Computed values

Crystal & Space group & Case & Functional & Remark & Result \\
\hline
orthorhombic Pd8PtSb2 & Immm & - & r2SCAN & - & occupation n_5p per Sb atom 3.1; normalized first moment of the occupied Sb 5p projected density of states about EF -4.76 eV \\
hexagonal Ba2Sr3InAl5 & P-6m2 & - & r2SCAN & - & unscreened intraband plasma energy 2.26 eV; lowest-energy plasmon 10.41 eV; absorptance averaged over the solar spectrum in the opaque limit 45 %; fraction of daylight transmitted by a 10-nm-thick film 30 %; spectral extent of optical hyperbolicity 0.00 eV; average imaginary part of the interband relative permittivity (800–2500 nm) 32 \\
Zr3Ni4Bi2Sb2 & I-42m & - & r2SCAN & - & occupation n_4d per Zr atom 3.2; zirconium 4d band centre (filled states only, valence band top at zero) -2.19 eV; occupation n_3d per Ni atom 8.9; nickel 3d band centre (filled states only, valence band top at zero) -1.83 eV; occupation n_6s per Bi atom 1.6; bismuth 6s band centre (filled states only, valence band top at zero) -11.35 eV \\
chalcopyrite AgAlSe2 & - & Al-on-Se antisite (AlSe) & r2SCAN with HSE06 band edges & - & (+/0) charge transition level above the VBM 1.24 eV; (+/0) charge transition level below the CBM 1.06 eV; (0/-) charge transition level above the VBM 1.67 eV; (0/-) charge transition level below the CBM 0.64 eV \\
m-HfO2 & - & Si–Ti defect pair (SiHf–TiHf) & PBE0 & some electrons of Si_Hf–Ti_Hf(-3) may be the host's own & (2-/3-) charge transition level above the VBM 5.66 eV \\
tetragonal Ga3AlP4 & I-42m & - & r2SCAN & - & centroid of the Ga-projected phonon DOS 179 cm⁻¹; centroid of the Al-projected phonon DOS 318 cm⁻¹; centroid of the P-projected phonon DOS 317 cm⁻¹ \\
monolayer MoS2 on Tl(10-10) & - & - & r2SCAN+rVV10 with HSE06 band edges & this method failed a lab check: a barrier's change between two contacts, against spectra & n-type Schottky barrier height 0.249 eV; p-type Schottky barrier height 1.83 eV \\
hexagonal V3C & P6322 & - & r2SCAN & - & magnetic moment per atom 0.00 μ_B/atom \\
rhombohedral Hf2TiS6 & R-3 & - & optB88-vdW & - & calculated energy band gap 0.57 eV \\
tetragonal MnFeSn4 & I422 & - & TM & - & magnetic moment per atom 0.59 μ_B/atom \\
monoclinic Na2In2SiS6 & Cc & - & r2SCAN & signs depend on the cell's orientation & piezo coefficient d31 -5.0 pC/N; piezo coefficient d32 8.8 pC/N; piezo coefficient d33 -6.0 pC/N; piezo coefficient d35 -10.1 pC/N \\
orthorhombic YMnC2 & Cmcm & - & r2SCAN, for the best-conducting or the mean polarisation & above a zero of ε1 at 0.44 eV that is too damped to count & first plasmon energy Ep (best-conducting or mean polarisation) 13.99 eV \\
monoclinic BaMnVF7 & C2/c & - & r2SCAN+U & - & Mn magnetic moment 4.17 Bohr magnetons \\
rhombohedral Sr4N2Cl & R-3m & - & r2SCAN+rVV10 & - & shortest Sr–N distance 2.59 Å; shortest Sr–Cl distance 3.10 Å \\
hexagonal Li3Ca3Bi2Sb & P-62m & - & r2SCAN+rVV10 & - & occupation n_6s per Bi atom 1.8; bismuth 6s band centre (filled states only, valence band top at zero) -10.19 eV; occupation n_6p per Bi atom 4.9; bismuth 6p band centre (filled states only, valence band top at zero) -1.59 eV; occupation n_5s per Sb atom 1.7; antimony 5s band centre (filled states only, valence band top at zero) -8.68 eV \\
tetragonal Cu15Ga4Si & P4/mmm & - & r2SCAN & - & plasma frequency 7.54 eV; Fermi velocity vF (rms) 9.81 ×10⁵ m/s; figure of merit ρ0λ 8.85 ×10⁻¹⁶ Ω m²; plasma frequency along the direction where it is lowest 7.11 eV; ħω_p (max) 7.75 eV; electrical resistivity times electron mean free path (ρ·λ) for transport along the best axis 8.30 ×10⁻¹⁶ Ω m² \\